| Compound | Space group | Theory | Result | experiment |
|---|---|---|---|---|
| tetragonal Sr₃Al₂O₆ (tristrontium aluminate) | I4/mmm | the RPA on formation and cohesion (on r2SCAN's orbitals) | cohesive energy E_coh from ACFDT-RPA 5.58 eV atom⁻¹; formation energy from exact exchange plus RPA correlation (EXX+RPA) -3.24 eV atom⁻¹ | Sr3Al2O6 (Pa-3): formation enthalpy -844.79 kcal/mol (298 K) |
| Ta3CoB5 | P-62m | the RPA on formation and cohesion (on r2SCAN's orbitals) | cohesive energy E_coh from ACFDT-RPA 6.88 eV atom⁻¹ | - |